DFT results

At the r2SCAN level, BaSrCaPbSe4 (P2/m) shows a conventional cell volume of 247.7 Å³ and a number of formula units Z of 1.